{"compound": "NiMnIn2O6", "space_group": "No. 14", "method": "r²SCAN+U", "average volume per atom [Å³/atom]": 10.4}